DFT-PBEsol gives the (010) surface plane of InGa4AsSb4 (Cm) (t_film = 4.3 Å) an E_surf of 0.44 J m⁻².

DFT-r2SCAN predicts that the (102) surface plane of LaIrPO (P4/nmm) has an E_surf of 0.83 J m⁻².

DFT-r2SCAN gives the (310) surface plane of Zn5Ga12O2N14 (Pm) an E_surf of 1.64 J m⁻².

DFT-r2SCAN gives the (132) surface of RbPO3 (Cmcm) an E_surf of 0.16 J m⁻².